DFT results

With PBE, we obtain for BaSnZr2O6 (space group Pmm2) a unit cell volume of 150.9 Å³ and a number of atoms in the cell of 10.
Calculations on low quartz (SiO₂) with PBEsol yield a volume of the unit cell (Z = 3) of 115.0 Å³ and a volume per atom of 12.78 Å³.
With LDA, we obtain for Zn3Ga5 (space group R-3m) a unit cell volume (hexagonal axes, Z = 3) of 385.7 Å³.
With r2SCAN, we obtain for YCuTe2 (space group P3m1) a volume of the conventional unit cell (4 atoms) of 112.8 Å³.
Calculations on trigonal Ga₃Ta₄C₃ (space group P3̄m1, no. 164) with r2SCAN yield a cell volume V (Z = 1) of 138.2 Å³.
Calculations on CdHgZn4Se6 (space group P3m1) with PBEsol yield a volume of the conventional unit cell of 293.2 Å³, a number of formula units Z of 1 and a volume per atom of 24.43 Å³.
With r2SCAN, we obtain for monoclinic AlAu₂LaO₄ (space group C2/m, no. 12) a cell volume (16 atoms) of 238.7 Å³ and a volume per atom of 14.92 Å³.
Calculations on orthorhombic MgSrBaS₂I₂ (space group Cmcm, no. 63) with PET-OMat-S (machine-learned potential) yield a cell volume V (Z = 4) of 882.3 Å³.